Be8Si8Sb15Te (No. 5) was studied in HSEsol, where its conventional cell volume (64 atoms) equals 1526 Å³ and its volume per atom equals 23.85 Å³.
Within r2SCAN+U, KLi6UO6 (R-3m) is found to have a cell volume V (hexagonal axes) of 459.9 Å³ and a number of atoms in the cell of 42.
Within PET-OMat-S (machine-learned potential), Pt3Ta2 (No. 139) is found to have a unit cell volume (10 atoms) of 163.1 Å³ and a volume per atom of 16.31 Å³.
high-pressure orthorhombic iron tetraphosphide was studied in PBEsol, where its unit cell volume (Z = 4) equals 274.6 Å³.
AlNiAgMg (No. 216) was studied in PBEsol, where its volume of the unit cell equals 232.5 Å³ and its number of atoms in the cell equals 16.
Zr5CuAl2 (Pbam) was studied in r²SCAN, where its unit cell volume equals 317.9 Å³ and its number of atoms in the cell equals 16.
MoW2Si4Ge2 (No. 5) was studied in PW91, where its unit cell volume (18 atoms) equals 257.2 Å³.
Within PET-OMAD-S (machine-learned potential), Cd2RhMg3 (No. 123) is found to have a conventional cell volume of 109.2 Å³ and a number of atoms in the cell of 6.
Te2Se (No. 186) was studied in vdW-DF-cx, where its unit cell volume equals 174.7 Å³ and its number of formula units Z equals 2.
Within r²SCAN, AlTa (No. 123) is found to have a volume of the unit cell (2 atoms) of 33.12 Å³.
TaZrCN (No. 123) was studied in SevenNet-l3i5 (machine-learned potential), where its unit cell volume (Z = 1) equals 47.03 Å³.
Pa2C2BrCl (No. 99) was studied in BEEF-vdW, where its unit cell volume equals 132.3 Å³ and its number of atoms in the cell equals 6.
Ag2CrV2Te6 (C2/m) was studied in r2SCAN+rVV10, where its cell volume equals 580.1 Å³ and its number of atoms in the cell equals 22.
TiScGe (No. 129) was studied in PBEsol, where its unit-cell volume (6 atoms) equals 107.9 Å³ and its volume per atom equals 17.99 Å³.
B2AsSb (No. 160) was studied in LDA, where its cell volume (hexagonal axes) equals 185.2 Å³ and its number of atoms in the cell equals 12.
LiIn2Te3I (Cm) was studied in HSE06, where its volume of the conventional unit cell (Z = 2) equals 519.8 Å³.
Sc2FeRuIn2 (Amm2) was studied in MACE-MPA-0 (machine-learned potential), where its unit cell volume equals 219.0 Å³ and its number of atoms in the cell equals 12.
Within PBE, Ni2ZnO4 (No. 74) is found to have a unit cell volume of 285.1 Å³ and a number of atoms in the cell of 28.
SnBa2Te4 (No. 121) was studied in r²SCAN, where its cell volume V (14 atoms) equals 581.0 Å³.
V2Ti3Si3 (No. 193) was studied in r²SCAN, where its unit cell volume equals 228.6 Å³, its number of formula units Z equals 2 and its volume per atom equals 14.29 Å³.
Bi2Au (No. 139) was studied in r2SCAN+rVV10, where its volume of the conventional unit cell equals 155.6 Å³ and its number of formula units Z equals 2.
Within SevenNet-l3i5 (machine-learned potential), SrZn2Ga2 (P4/nmm) is found to have a cell volume V (10 atoms) of 209.3 Å³.
GaSb (gallium(III) antimonide) (No. 123) was studied in PBE, where its volume of the conventional unit cell (2 atoms) equals 48.97 Å³.
CdMg (No. 227) was studied in PBE, where its unit cell volume (16 atoms) equals 340.3 Å³.